Simulation summary

[Boltzmann equation in r2SCAN+U, with Ag's mass set to 23] triclinic AgFeV2O7 (P-1), temperature: 300, mass of: Ag, mass: 23.0 (remark: without scattering by spins): κ_lat,b(300 K) from r²SCAN+U BTE calculations with the mass of one atomic species changed = 2.14 W m⁻¹ K⁻¹, c-axis lattice thermal conductivity at 300 K from the Boltzmann transport equation in r2SCAN+U with the atomic mass of one element modified = 2.05 W m⁻¹ K⁻¹